Computed values

- PbTa4O11 (P2/c, #13): r²SCANh total magnetic moment 0.00 μB per formula unit
- Nb18VGa11 (C2): PBEsol total magnetization 0.00 μB per formula unit
- Be15Al2Si15P32 (P-4): LAK total spin moment 0.00 μB/formula unit
- Co3Pt (C2/m, #12): r2SCAN net moment per formula unit 6.10 μB
- La4AgCu3O4Se4 (P-42m, #111): r2SCAN total magnetic moment per formula unit 0.00 μB
- BaZr(BO3)2 (barium zirconium borate) (R-3, #148): r2SCAN total magnetic moment per formula unit 0.00 μB
- Cs2Cu2In2Te5 (I-4, #82): r²SCAN+rVV10 total spin moment per formula unit 0.00 μB
- Bi8PdO8Br12 (C2/m): r²SCAN+rVV10 total spin moment 0.00 μB/formula unit
- Co2Pt2Ni3 (C2/m, #12): PBEsol+SOC M_tot per f.u. 6.10 Bohr magnetons
- SnIrSe (P21/c): r²SCANh net moment 0.00 μB/formula unit
- Cs11La13N2Se3S20 (Pm, #6): r2SCAN total spin moment per formula unit 0.00 μB
- TlPbOF (P4/nmm): r²SCAN+rVV10 magnetic moment per formula unit 0.00 μB
- 3R-calcium digermanide: optB86b-vdW total spin moment per formula unit 0.00 μB
- LuYAl2O6 (P21/m, #11): r2SCAN net magnetic moment 0.00 μB per formula unit
- Sr2ThS3 (C2/m, #12): r2SCAN magnetic moment per formula unit 0.00 μB
- NaNbMoO6 (Ima2): r²SCAN+U magnetic moment 0.00 μB/formula unit
- IrOsO4 (I41md): r2SCAN net moment per formula unit 0.00 μB
- CoNiGeSi (Pmm2, #25): PBE magnetic moment 0.45 μB/formula unit
- RbNiSbF6 (P3): r²SCAN+U M_tot per f.u. 2.00 Bohr magnetons
- Fe4Mn8In3Ga (Pm-3m): AM05 (remark: another spin order may be lower) net magnetic moment 30.32 μB per formula unit
- CrNiSe2 (P-31m): r2SCAN (remark: not the ground state; doubtful) total magnetization 4.05 μB per formula unit
- Mn23B6 (Fm-3m, #225): r2SCAN (remark: the magnetic order is undecided) magnetic moment per formula unit 6.65 μB
- Ca7PbPd8Te8O48 (P-3, #147): r²SCANh total spin moment per formula unit 0.00 μB
- Ti3Ge (P63/mmc, #194): PBEsol total spin moment 0.00 μB per formula unit
- Zr3TiO8 (I-42m, #121): r2SCAN magnetic moment 0.00 μB/formula unit
- KSn (I41/acd, #142): r2SCAN total spin moment 0.00 μB per formula unit
- Ag2Be6ScAlO10 (P-3m1, #164): r2SCAN magnetic moment 0.00 μB/formula unit
- NbVCl6 (I4/mmm): HSE06 (remark: not the ground state) net magnetic moment 0.00 μB/formula unit
- Lu2CuPS2 (C2): r2SCAN net moment per formula unit 0.00 μB
- K5CoO2Se (P4/mmm): r²SCAN+rVV10 total magnetic moment 0.00 μB per formula unit
- CsHfCl14 (P1, #1): r²SCAN+rVV10 magnetic moment 1.00 μB per formula unit
- V3Mn2Co (P4/mmm, #123): r2SCAN (remark: doubtful) magnetic moment 1.80 μB/formula unit